Calculated properties

Calculations on InCuSnS3 (indium copper tin sulfide) (Ama2, No. 40) with PBEsol yield a unit cell volume of 476.1 Å³ and a number of atoms in the cell of 24.
With r2SCAN, we obtain for LaTiNO2 (Pmma, No. 51) a unit cell volume of 123.1 Å³ and a number of atoms in the cell of 10.
Calculations on NiZr8As4Te8 (R-3m, No. 166) with r2SCAN yield a conventional cell volume (hexagonal axes) of 1569 Å³, a number of atoms in the cell of 63 and a volume per atom of 24.91 Å³.
Calculations on UPt7Ag2 (C2/m) with r2SCAN yield a unit cell volume of 331.8 Å³ and a number of formula units Z of 2.
With r2SCAN, we obtain for NaGaSi2O6 (P43212) a unit-cell volume of 525.6 Å³ and a number of formula units Z of 4.
Calculations on KNa3S4 (potassium sodium sulfide) (Pmm2, No. 25) with r2SCAN yield a conventional cell volume of 196.8 Å³ and a number of formula units Z of 1.
With optB88-vdW, we obtain for boron monophosphide (P63/mmc, No. 194) a cell volume V (4 atoms) of 65.46 Å³.
With PET-MAD-S 1.6 (machine-learned potential), we obtain for Hg2Zn3S3Te2 (R3m) a unit cell volume (hexagonal axes) of 765.1 Å³ and a number of formula units Z of 3.